Computed values

PbF2 (Fm-3m) by DFT (r2SCAN) -> isochoric heat capacity (50 K) 27.6 J/(mol K), isochoric heat capacity (100 K) 51.0 J/(mol K), isochoric heat capacity (200 K) 66.6 J/(mol K), isochoric heat capacity (298 K) 70.8 J/(mol K), isochoric heat capacity (600 K) 73.8 J/(mol K), isochoric heat capacity (1000 K) 74.4 J/(mol K); vs expt.: heat capacity 17.75 cal/(mol K) (β, 298 K)